First-principles data

With PET-OMat-S (machine-learned potential), we obtain for WTiO<sub>4</sub> in #65 (remark: doubtful: it relaxed to a cell whose proportions differ from the given one's by over 8%) a unit-cell volume of 138.4 Å³ and a number of atoms in the cell of 12.

With MACE-MPA-0 (machine-learned potential), we obtain for GaO in #71 a unit-cell volume of 108.0 Å³ and a number of formula units Z of 4.